First-principles data

At the r2SCAN level, rhombohedral double perovskite IrLaBa2O6 shows a sizes of spin moments (with spin-orbit coupling, Ir) of 0.76 μB and a net spin moment (with spin-orbit coupling) of 1.75 μB per formula unit.
According to r2SCAN+U, MnGdSbO6 in P312, No. 149 has a sizes of spin moments (with spin-orbit coupling, Gd) of 6.85 μB and a sizes of spin moments (with spin-orbit coupling, Mn) of 2.62 μB.
According to r2SCAN, LiCuNp2O2Se2 in P-4m2 has a sizes of spin moments (with spin-orbit coupling, Np) of 3.17 μB.
According to r2SCAN, Ce2Hf2O5S2 in I4/mmm has a sizes of spin moments (with spin-orbit coupling, Ce) of 0.95 μB and a net spin moment (with spin-orbit coupling) of 1.98 μB per formula unit.
According to r2SCAN, Ga2CuIr4Ni in P4/mmm, No. 123 has a sizes of spin moments (with spin-orbit coupling, Ni) of 1.10 μB, a sizes of spin moments (with spin-orbit coupling, Ir) of 0.23 μB and a net spin moment (with spin-orbit coupling) of 1.98 μB per formula unit.
At the r2SCAN+rVV10 level, OsCl2F2 in Cmmm, No. 65 shows a sizes of spin moments (with spin-orbit coupling, Os) of 0.86 μB and a sizes of spin moments (with spin-orbit coupling, F) of 0.16 μB.
At the r2SCAN+rVV10 level, PuMg2Rb3Cl9 in P-3m1, No. 164 shows a sizes of spin moments (with spin-orbit coupling, Pu) of 5.22 μB and a net spin moment (with spin-orbit coupling) of 5.87 μB per formula unit.
According to r2SCAN+U+rVV10, V2FrCl8 in C2/m, No. 12 has a sizes of spin moments (with spin-orbit coupling, V) of 1.32 μB and a net spin moment (with spin-orbit coupling) of 3.00 μB per formula unit.
According to r2SCAN+rVV10, PuO2(OH)2 in C2/m has a sizes of spin moments (with spin-orbit coupling, Pu) of 1.55 μB.
At the r2SCAN+rVV10 level, VTeS in P3m1, No. 156 shows a sizes of spin moments (with spin-orbit coupling, V) of 1.39 μB.
According to r2SCAN+U+rVV10, VFr2Cl5 in P4/mmm, No. 123 has a sizes of spin moments (with spin-orbit coupling, V) of 1.76 μB.
At the r2SCAN level, BiFeIrO6 in P-31c shows a sizes of spin moments (with spin-orbit coupling, Fe) of 3.87 μB, a sizes of spin moments (with spin-orbit coupling, Ir) of 0.34 μB and a net spin moment (with spin-orbit coupling) of 0.77 μB per formula unit.